Calculated properties

Crystal	Symmetry	Case	experiment	Method	Remark	Result
MgLaAgSi2	I-4m2	-	-	DFT-r2SCAN	-	lattice constant a 4.312 Å; lattice constant c 10.98 Å; density 5.323 g/cm³; mean distance to the nearest neighbour 2.663 Å; shortest distance between two atoms 2.360 Å
ZrZn7	P4/mmm	-	-	DFT-r2SCAN	-	plasma frequency 5.51 eV; rms Fermi velocity 7.88 ×10⁵ m/s; resistivity times mean free path 13.9 ×10⁻¹⁶ Ω m²; lowest plasma frequency 4.57 eV; highest plasma frequency 5.92 eV; resistivity times mean free path along best axis 12.2 ×10⁻¹⁶ Ω m²
Rb2PtCd	Cmcm	(110) surface	-	DFT-r2SCAN	-	work function 1.65 eV
Ag2Cr2RhS6	C2/m	-	-	DFT-r2SCAN	-	field gradient Vzz (Rh) -0.94 ×10²¹ V/m²; field gradient's asymmetry (Rh) 0.19
BaMg4In2	R-3m	-	-	DFT-r2SCAN	-	energy of formation -0.28 eV/atom
Cs2KCrF6	Fm-3m	-	-	DFT-r2SCAN	-	shear modulus 21 GPa; Young's modulus 53 GPa
SrY4Mg5	P4/mmm	-	-	DFT-r2SCAN	-	calculated band gap 0.00 eV
ZrCo2GaAl4	I4/mmm	-	-	DFT-r2SCAN	-	field gradient Vzz (Al) 1.60 ×10²¹ V/m²; field gradient's asymmetry (Al) 0.83; quadrupole coupling size (Al) 5.68 MHz; highest NQR line (Al) 1.55 MHz
amorphous Tm0.7Al0.3O1.29N0.14 on top of GaN	-	-	-	r²SCAN with hybrid band edges	a learned potential made the glass; 4f levels left out	hole barrier 0.452 eV
B1 AgCl	-	ε_[111] = -0.8%, uniaxial	unstrained AgCl (Fm-3m): smallest direct gap 5.15 eV (single crystal, direct transition at zone centre)	RS-DDH	-	calculated smallest direct gap 5.011 eV
CsRb2LuTe3	C2/m	-	-	r²SCAN+rVV10	-	field gradient Vzz (Cs) 1.25 ×10²¹ V/m²; field gradient's asymmetry (Cs) 0.52; quadrupole coupling size (Cs) 0.104 MHz; highest NQR line (Cs) 0.022 MHz; field gradient Vzz (Lu) 13.6 ×10²¹ V/m²; field gradient's asymmetry (Lu) 0.05
ZrTaRu2	P4/mmm	+2.4% uniaxial strain along [100]	-	r²SCAN+D3(BJ)-ATM	-	volume 16.4 Å³/atom
Bi2Ge4Se7	Cm	-	-	r²SCAN+D4, an upper bound	-	depth of the polar well 15.2 meV per atom; barrier to reversing the polarisation 15.2 meV per atom
Li4AlOsO6	C2	-	-	r²SCAN shifted to the HSE06 gap	-	onset of direct absorption at 1 per μm 2.90 eV; calculated onset above band gap 0.09 eV; onset of direct absorption at 10 per μm 3.09 eV; direct absorption at 589 nm 0.00 per μm; efficiency of an ideal solar cell 0.5 μm thick by direct absorption 5.2 %
InNiSb	F-43m	-	-	MACE-MPA-0 (machine-learned potential)	without LO-TO splitting	top optical phonon 149 cm-1
TlGa2Al3As6	P3m1	-	-	DFT-HSE06	-	calculated smallest direct gap 0.793 eV; hole mass (harmonic mean over directions) 0.207 m_e
Mg2AgZn2Hg	C2/m	(001) plane strained biaxially by +1.5%	-	DFT-PBEsol	-	density of states within about 0.2 eV of the Fermi level 0.274 states/eV per atom; mean in-plane stress, positive in tension 2.214 GPa
Sr6RhPd	C2/m	-	-	r²SCAN+rVV10	-	reflectance (450 nm) 43 %; reflectance (550 nm) 58 %; reflectance (633 nm) 59 %; reflectance (650 nm) 58 %
(100)-oriented Ba2SmCu3O7 surface	Pmmm	terminated by Cu3O5 over Ba2SmO2 and, on the other side, terminated by Ba2SmO2 over Cu3O5	-	DFT-r2SCAN	-	mean surface energy 1.39 J/m²; mean tensile surface stress averaged over directions 1.5 N/m
ordered SnSe1.5S0.5	P-1	electrons	-	HSE06 + SOC	-	Seebeck coefficient at 300 K (doping 1e+18 per cm³) -460 μV/K; Seebeck coefficient at 300 K (doping 1e+19 per cm³) -267 μV/K; Seebeck coefficient at 300 K (doping 1e+20 per cm³) -104 μV/K; Seebeck coefficient at 300 K (doping 1e+21 per cm³) -21 μV/K
K2NaIrH6	Fm-3m	-	-	PET-MAD-S 1.6 (machine-learned potential)	-	bulk modulus 32 GPa
R3m InSe(0001) on P-3m1 CaMg2N2(0001)	-	-	-	r²SCAN+rVV10	-	work of separation 0.41 J/m²; shortest distance across 2.95 Å; interface dipole 0.95 eV
Hf3TaAl8	R3m	-	-	DFT-r2SCAN	-	unscreened plasma energy of free electrons 3.50 eV; least unscreened plasma energy over polarisations 3.44 eV; lowest plasmon 17.31 eV; sunlight absorbed by an opaque piece 42 %; daylight through a 10 nm film 15 %; width of hyperbolic range 0.00 eV
HfAgGa	P-6m2	-	-	DFT-HSE06	-	lowest optical phonon at the zone centre (negative if imaginary) 87.11 cm⁻¹